Calculated properties

Compound, Functional, Remark, Result, experimental value
Fd-3m Si(110) on I-42d CuInS2(110), r2SCAN+rVV10 with HSE06 band edges, -, hole barrier from Si into CuInS2 0.422 eV; electron barrier from CuInS2 into Si 0.349 eV, "the interface of Si with CuInS2: valence band offset 0.08 eV (in size, core-level XPS)"
orthorhombic MgB7(011)/tetragonal CuInSe2(101), r2SCAN+rVV10 with HSE06 band edges, -, hole barrier from MgB7 into CuInSe2 0.251 eV; electron barrier from CuInSe2 into MgB7 1.66 eV, -
"tetragonal AgAlSe2(101)/chalcopyrite MgGeAs2(101), lattice match 2", r2SCAN+rVV10 with HSE06 band edges, this method missed its lab check, hole barrier from AgAlSe2 into MgGeAs2 -0.87 eV; electron barrier from MgGeAs2 into AgAlSe2 -0.08 eV, -
cubic GaP(110)/hexagonal BN(0001), r2SCAN+rVV10 with HSE06 band edges, -, hole barrier from GaP into BN 1.14 eV; electron barrier from BN into GaP -2.17 eV, -
tetragonal SnF4(001)/tetragonal AgGaS2(101), r2SCAN+rVV10 with HSE06 band edges, -, hole barrier from SnF4 into AgGaS2 -4.87 eV; electron barrier from AgGaS2 into SnF4 -1.60 eV, -
orthorhombic BaCu2Se2(001)/monoclinic Ba3P14(10-1), r2SCAN+rVV10 with HSE06 band edges, -, hole barrier from BaCu2Se2 into Ba3P14 0.75 eV; electron barrier from Ba3P14 into BaCu2Se2 0.00 eV, -
cubic NaF(100)/monoclinic Zn3Mo2O9(10-2), r2SCAN+rVV10 with HSE06 band edges, -, hole barrier from NaF into Zn3Mo2O9 -1.20 eV; electron barrier from Zn3Mo2O9 into NaF 3.24 eV, -
monoclinic HfSe3(001)/tetragonal SnO2(100), r2SCAN+rVV10 with HSE06 band edges, -, hole barrier from HfSe3 into SnO2 3.11 eV; electron barrier from SnO2 into HfSe3 1.08 eV, -